Calculated properties

CoMn₂Ti₂S₈ (C2/m) | r2SCAN | S 3p-band center vs. EF (occupied states) -3.57 eV
La₃Sb₂As (Immm) | r2SCAN+rVV10 | Sb 5p-band center vs. EF (occupied states) -1.60 eV | electron occupation of the 4s subshell per arsenic atom 1.5 | As 4s-band center vs. EF (occupied states) -9.74 eV | electron occupation of the 4p subshell per arsenic atom 3.9 | As 4p-band center vs. EF (occupied states) -1.75 eV